Computed values

crystal; space group; system; theory; remark; result
lanthanum cobalt aluminum oxide (La2CoAlO6); R-3; temperature: 300; Boltzmann equation in r²SCAN+U; -; "κ_l,avg at room temperature from r²SCAN+U 5.40 W/m-K; lattice thermal conductivity along the least conductive direction at room temperature (BTE, r2SCAN+U) 4.85 W/m-K; ratio of κ_ph along the most conductive direction to that along the least conductive (300 K, Boltzmann equation, r²SCAN+U) 1.34; mode-averaged phonon linewidth normalized by frequency at room temperature in r2SCAN with a Hubbard U correction 2.3 %; coherence fraction κ_C/κ_L at room temperature (r2SCAN+U, BTE) 9 %"
MnF4 (manganese tetrafluoride); I-42d; temperature: 300; Boltzmann equation in r²SCAN+U; without scattering by spins; "κ_l,avg at room temperature from r²SCAN+U 0.52 W/m-K; lattice thermal conductivity along the least conductive direction at room temperature (BTE, r2SCAN+U) 0.47 W/m-K"